Computed values

r²SCAN predicts that LaYRu$_{4}$ (R3m) has a mean Bader charge (La) of 1.27 e, a mean Bader charge (Y) of 1.63 e and a mean Bader charge (Ru) of -0.73 e.
r²SCAN+U predicts that beta-NaMnO$_{2}$ has a mean Bader charge (Na) of 0.87 e, a mean Bader charge (Mn) of 1.76 e and a mean Bader charge (O) of -1.31 e.